Compound	Symmetry	Case	Theory	Remark	Result
ordered Zn2Sn0.5Si0.5O4	I-4, #82	-	PBEsol	-	lowest optical-branch frequency at the BZ center (negative for an imaginary mode) 78.22 cm^-1; mean electronic dielectric constant ε∞ 4.047; static refractive index n(0) averaged over directions 2.012; refractive index difference ne − no -0.004
ordered In0.25Ga0.75P0.5Sb0.5	P-4m2, #115	-1% isotropic strain within the (001) plane	PBEsol	without LO-TO splitting	highest Γ-point phonon frequency 325 cm^-1
K2WCl2F4	C2/m, #12	-	HSE06	-	maximum absolute local magnetic moment on W (atomic-sphere integration) 0.88 Bohr magnetons
Nd(HSeO3)(SeO3)·2H2O	P212121	-	r²SCAN+rVV10	-	hole effective mass along b 4.4 m0; mh* (∥ a) 10 m0; hole effective mass along [001] 35 m0
KCaReH9	Pnma, #62	-	r2SCAN	-	computed electronic band gap 0.0 eV
ordered Ga0.5Al0.5P	R3m, #160	-	r2SCAN	-	root-mean-square displacement of gallium along the c axis at 298 K 0.084 Å; root-mean-square displacement of gallium perpendicular to the c axis at 298 K 0.084 Å; root-mean-square displacement of aluminum along the c axis at 298 K 0.083 Å; root-mean-square displacement of aluminum perpendicular to the c axis at 298 K 0.084 Å; root-mean-square displacement of phosphorus along the c axis at 298 K 0.079 Å; root-mean-square displacement of phosphorus perpendicular to the c axis at 298 K 0.079 Å
HfVTa4Nb4	P-1	-	r2SCAN	-	bulk elastic modulus 176 GPa
NaGdSe2	R-3m, #166	biaxially strained by -2.4% in the (0001) plane, cell otherwise fixed	PBEsol0	-	lowest optical-branch frequency at the BZ center (negative for an imaginary mode) 119.4 cm^-1